Calculated properties

Mg5CdZn4Sn2 (I4/mmm) (+2.4% biaxial strain in the (001) plane, other dimensions held) was studied in r²SCAN, where its lowest q = 0 optical phonon frequency ν$_{opt}$ (minus sign if imaginary) equals 17.57 cm-1.